Computed values

Calculations on Cs6InAs3 [P21/m] with r2SCAN+rVV10 yield a ΔE_hull of 0.0 meV per atom, an E_coh of 2.26 eV/atom and a ρ_calc of 4.84 g/cm3.

Calculations on orthorhombic AgY6S4 [No. 63] with r2SCAN yield a σ_abs/V for a small spherical nanoparticle in water at λ = 400–700 nm of 35 μm²/μm³ and a σ_abs/V for a small spherical nanoparticle in water at λ = 700–1350 nm of 7.1 μm²/μm³.

Calculations on Hf substituting for Nb in K2TaNbO6 [I4mm] (1 in 4) with MS1 (remark: doubtful: the moment doesn't fit the electron count, so bands are partly filled on this k-mesh) yield a total spin moment ms of the cell of 0.771 μB and a highest spin magnetic moment among all atomic sites of 0.049 μB.

Calculations on hexagonal AlMo2Nb2C3 [No. 194] with LDA yield an atomic volume of 12.0 Å³ per atom.

With r2SCAN, we obtain for tetragonal AlMg2La3 [No. 123] a plasma frequency ωp of 2.38 eV, an rms band velocity at the Fermi level of 2.85 ×10⁵ m/s, an interconnect figure of merit ρλ of 28.0 ×10⁻¹⁶ Ω m², a smallest principal plasma frequency of 2.11 eV, a maximum plasma energy ħω_p of 2.51 eV and a ρ × λ (best axis) of 24.8 ×10⁻¹⁶ Ω m².

Calculations on Hf4RuCu [P4/mmm] with r2SCAN yield an imaginary part of the dielectric constant due to interband transitions at 3 eV of 18 and an imaginary part of the dielectric constant due to interband transitions at 5 eV of 10.

Calculations on Ag2CdSnS4 [Pc] with r2SCAN+rVV10 shifted to the HSE06 gap yield a long-wavelength refractive index of 2.49, a high-frequency dielectric constant of 6.22, an index of refraction at 589 nm of 2.70, a zero-frequency electronic birefringence Δn(0) of 0.029, a Δn at 589 nm of 0.075 and a threshold energy for direct absorption of 1 per micrometer of 1.63 eV.

Calculations on hexagonal Bi2GaZr6 [No. 189] with r2SCAN yield a ħω_ph at 50% of cumulative ρ(77 K) of 14 meV.

Calculations on hexagonal RhTiP [No. 189] with r2SCAN yield a D(EF) of 0.41 per eV per atom.

With r2SCAN+U, we obtain for cubic FeK3F6 [No. 225] an atomic volume of 17.0 Å³ per atom.

With r2SCAN+rVV10 with HSE06 band edges, we obtain for interstitial H in α-Mg3Bi2 [P-3m1] (in the growth that favours it most) a formation energy ΔEf with the Fermi level at the center of the bandgap of 1.51 eV.

Calculations on monoclinic Ga4CdAs4S [No. 8] with r2SCANh yield an εs of 12.2.

Calculations on Co2MnSe4 [C2/m] with r2SCAN yield a cobalt site moment of 0.54 μB and a manganese site moment of 4.10 μB.

Calculations on monoclinic Sc2GeO5 [No. 15] with HSE06 yield a calculated minimum direct band gap of 6.11 eV and a calculated band-gap energy (incl. SOC) of 6.11 eV.

Calculations on orthorhombic NbTi2HfN4 [No. 65] with HSE06 yield a density of states within about 0.4 eV of the Fermi energy of 0.328 states/eV per atom.

Calculations on LuRe2 [P63/mmc] with r2SCAN yield a mean Lu on-site force constant of 159 N/m and a mean Re on-site force constant of 216 N/m.

Calculations on cubic ZnCuPtRh [No. 216] with r2SCAN yield a ⟨V_Bader⟩(Rh) of 15.4 Å3, a ⟨V_Bader⟩(Pt) of 17.9 Å3, a ⟨V_Bader⟩(Cu) of 10.2 Å3 and a ⟨V_Bader⟩(Zn) of 9.9 Å3.

Calculations on Pt6SnBi [P4/mmm] with r2SCAN yield a ρλ product along the least favorable axis of 30.1 ×10⁻¹⁶ Ω m².

Calculations on tetragonal Sn4AuPd3Sr2 [No. 115] with r2SCAN yield an unscreened plasma energy of the conduction electrons of 4.88 eV, a lowest principal unscreened plasma frequency of 3.30 eV, a lowest bulk plasmon energy of 11.53 eV, a localised surface plasmon Q factor (−ε1/ε2) for 633 nm light of 0.98, an absorptance averaged over the solar spectrum in the opaque limit of 33 % and a light transmittance τv of a 10 nm layer of 42 %.

With r2SCAN, we obtain for orthorhombic Ga6MgLa [No. 25] a D(EF) of 0.38 per eV per atom.

Calculations on a (1 1 1)-oriented surface of cubic PaLaBa2O6 [No. 225] with r2SCAN (remark: perhaps lowered by a distortion) yield a surface energy per unit area of 0.81 J/m².

With r2SCAN with spin–orbit coupling, we obtain for positive charge carriers (holes) in trigonal Mg2CaN2 [No. 164] a thermoelectric power (TEP) at 600 K with doping of 1e+18 per cubic centimetre of 744 μV K⁻¹, a thermoelectric power (TEP) at 600 K with doping of 1e+19 per cubic centimetre of 546 μV K⁻¹, a thermoelectric power (TEP) at 600 K with doping of 1e+20 per cubic centimetre of 353 μV K⁻¹ and a thermoelectric power (TEP) at 600 K with doping of 1e+21 per cubic centimetre of 179 μV K⁻¹.

Calculations on orthorhombic MnCa3N3 [No. 63] with r2SCAN shifted to the HSE06 gap yield a calculated absorption edge offset above Eg of 0.43 eV, a threshold energy for direct absorption of 10 per micrometer of 2.35 eV, a 589 nm absorption coefficient due to k-conserving transitions of 4.3 per μm and an ideal PCE at 0.5 μm absorber thickness (direct transitions only) of 17.7 %.

With r2SCAN, we obtain for SrPb3 [Pm-3m] a reflectance (λ = 450 nm) of 80 %, a reflectance (λ = 550 nm) of 81 %, a reflectance (λ = 633 nm) of 84 % and a reflectance (λ = 650 nm) of 84 %.